Simulation summary

Within r2SCAN, orthorhombic Zr3SnN [Cmcm] is found to have a conventional cell volume of 367.4 Å³ and a number of atoms in the cell of 20. rhombohedral Pb4SnSe2Te3 [R3m] was studied in PBEsol, where its unit-cell volume (hexagonal axes) equals 926.0 Å³ and its number of atoms in the cell equals 30.